[hybrid DFT (HSE06)] orthorhombic HfO2 in Pca2_1, complex formed by an oxygen monovacancy and titanium substituting for hafnium: metastable (+1/0) charge transition level above the VBM = 4.22 eV, metastable (+1/0) charge transition level below the CBM = 1.86 eV, metastable (0/−1) charge transition level above the VBM = 4.21 eV, metastable (0/−1) charge transition level below the CBM = 1.87 eV, metastable (−2/−3) charge transition level above the VBM = 5.61 eV, metastable (−2/−3) charge transition level below the CBM = 0.48 eV